Task: estimate the PET-OMAD-S (machine-learned potential) result for MgPtSi (space group #216).
Answer: Voigt–Reuss–Hill shear modulus 26.56 GPa, modulus of elasticity (Hill average) 74.05 GPa, elastic constant C$_{11}$ 154.1 GPa, elastic constant C$_{12}$ 97.98 GPa, elastic constant C$_{44}$ 25.60 GPa and Poisson's ratio ν$_H$ in the Hill approximation 0.394

Q: What does r2SCAN meta-GGA give for a substitutionally disordered alloy of Mg$_x$Zn$_{1-x}$WO$_4$ (x = 0.5) (space group #13)?
A: The volume per atom is 10.9 Å3/atom.